Computed values

Compound, Symmetry, Method, Result
rhombohedral intermetallic YCuAl2, R-3m, DFT (r2SCAN), shear modulus 61.0 GPa; Young's modulus 151 GPa; Poisson ratio 0.24; density 4.79 g/cm³; hydrostatic bulk modulus 95.3 GPa; universal anisotropy index 0.11
orthorhombic calcium magnesium zinc oxide (CaMgZn2O4), Pmn2_1, DFT (r2SCAN), shear modulus 33 GPa; Young's modulus 92 GPa
Zn2TeS, P-4m2, DFT (r2SCAN), shear modulus 29.2 GPa; Young's modulus 75.5 GPa; Poisson ratio 0.29; density 5.06 g/cm³; hydrostatic bulk modulus 61.1 GPa; universal anisotropy index 0.69
rhombohedral intermetallic Mn2Co4GaSn, R-3m, DFT (r2SCAN), shear modulus 94.9 GPa; Young's modulus 241 GPa; Poisson ratio 0.27; density 8.99 g/cm³; hydrostatic bulk modulus 175 GPa; universal anisotropy index 1.0
tetragonal beryllium palladium selenide (BePdSe2), P4_2/mmc, DFT (r2SCAN), shear modulus 26 GPa; Young's modulus 71 GPa
tetragonal calcium platinum gallium silicide (Ca2Pt3GaSi4), P-4m2, DFT (r2SCAN), shear modulus 37.3 GPa; Young's modulus 102 GPa; Poisson ratio 0.36; density 8.04 g/cm³; hydrostatic bulk modulus 122 GPa; universal anisotropy index 0.34
monoclinic strontium iridium oxide (SrIr3O6), C2/m, DFT (r2SCAN), shear modulus 53 GPa; Young's modulus 138 GPa
monoclinic calcium magnesium telluride (Ca5MgTe6), C2/m, r2SCAN+rVV10, shear modulus 27.5 GPa; Young's modulus 68.0 GPa; Poisson ratio 0.24; density 4.42 g/cm³; hydrostatic bulk modulus 42.9 GPa; universal anisotropy index 0.38
orthorhombic intermetallic Zr3RhCu2, Cmmm, DFT (r2SCAN), shear modulus 35.3 GPa; Young's modulus 97.7 GPa; Poisson ratio 0.38; density 8.01 g/cm³; hydrostatic bulk modulus 139 GPa; universal anisotropy index 0.53
YCrO4F, P21/c, r2SCAN+U, shear modulus 39 GPa; Young's modulus 101 GPa
orthorhombic indium titanium oxide (In2TiO5), Pnma, r2SCAN+rVV10, shear modulus 82 GPa; Young's modulus 216 GPa
rhombohedral barium magnesium rhodium oxide (Ba3MgRhO6), R-3c, DFT (r2SCAN), shear modulus 49.5 GPa; Young's modulus 129 GPa; Poisson ratio 0.30; density 6.28 g/cm³; hydrostatic bulk modulus 108 GPa; universal anisotropy index 0.41
allabogdanite (Fe2P), Pnma, DFT (r2SCAN), shear modulus 105 GPa; Young's modulus 271 GPa
YRhGa3, Pm-3m, DFT (r2SCAN), shear modulus 58.9 GPa; Young's modulus 151 GPa; Poisson ratio 0.28; density 7.66 g/cm³; hydrostatic bulk modulus 115 GPa; universal anisotropy index 0.13
monoclinic gallium vanadium oxide (GaV3O9), C2/c, DFT (r2SCAN), shear modulus 30 GPa; Young's modulus 74 GPa
Co5RhS8, F-43m, DFT (r2SCAN), shear modulus 58.1 GPa; Young's modulus 149 GPa; Poisson ratio 0.28; density 5.14 g/cm³; hydrostatic bulk modulus 114 GPa; universal anisotropy index 0.01